Computed values

compound & space group & functional & remark & bulk elastic modulus [GPa] \\
\hline
Sc$_{4}$GeTe$_{3}$ & Pm-3m, No. 221 & r²SCAN & - & 72 \\
TiTaSiC$_{3}$ & P3m1, No. 156 & PET-OMat-S (machine-learned potential) & - & 173 \\
AuCrSnS3 & Cmcm, No. 63 & r²SCAN & - & 63 \\
thorium copper arsenide ThCuAs$_{2}$ & P4/nmm, No. 129 & r²SCAN & - & 108 \\
titanium vanadium sulfide Ti$_{2}$VS$_{4}$ & C2/m, No. 12 & r²SCAN & - & 81 \\
rubidium neodymium oxide RbNdO$_{2}$ & R-3m, No. 166 & r²SCAN & - & 77 \\
calcium zinc sulfide CaZn$_{3}$S$_{4}$ & Amm2, No. 38 & SevenNet-0 (machine-learned potential) & doubtful: the cell is unstable against strain in DFT & 60 \\
C$_{14}$H$_{18}$Ag$_{2}$I$_{4}$N$_{2}$ & P-1, No. 2 & r2SCAN+rVV10 & - & 13 \\